Within r2SCAN+rVV10 and r2SCAN, YAgTe2 in P-42_1m is found to have an average LO phonon energy of 21 meV. Within r²SCAN, GeSiON2 in Cm is found to have an average LO phonon energy of 96 meV. Within r²SCAN, TiMnRuSb in F-43m is found to have an average LO phonon energy of 41 meV. Within r2SCAN+rVV10 and r2SCAN, Ga7AlSb8 in F-43m is found to have an average LO phonon energy of 30 meV. Within r2SCAN+rVV10 and r2SCAN, BiSbS3 in Pnma is found to have an average LO phonon energy of 26 meV. Within r²SCAN, polar Dion–Jacobson phase CsNdNb2O7 is found to have an average LO phonon energy of 64 meV. Within r²SCAN, SrCu2GeS4 in P3_221 is found to have an average LO phonon energy of 27 meV.